Calculated properties

HSE06 with spin-orbit coupling where it matters, over all directions run on tetragonal magnesium mercury selenide MgHgSe₂ (No. 122) finished: average electron effective mass = 0.15 m₀
r²SCAN+rVV10 run on monoclinic C₃₄H₂₀ (No. 5) finished: average electron effective mass = 6.90 m₀
DFT-PBEsol run on monoclinic AlGa₂B₂As₅ (No. 8), +1% biaxial strain parallel to (010) (remark: doubtful: the gap is so narrow that the bands may be inverted) finished: average electron effective mass = 0.32 m₀
HSEsol+SOC run on orthorhombic lead(II,IV) oxide (No. 55), under uniaxial strain of +0.5% in the [100] direction finished: average electron effective mass = 0.45 m₀
DFT-r2SCAN run on orthorhombic barium calcium zinc antimonide BaCaZnSb₂ (No. 36) finished: average electron effective mass = 0.28 m₀
DFT (LDA) run on monoclinic PbN₃Br (No. 11) (remark: doubtful) finished: average electron effective mass = 1.07 m₀
r²SCAN+U run on orthorhombic zinc manganese oxide ZnMn₁₁O₁₆ (No. 21) finished: average electron effective mass = 1.40 m₀
DFT-PBEsol run on Sr5Se4Te (I4/m) (remark: doubtful) finished: average electron effective mass = 0.38 m₀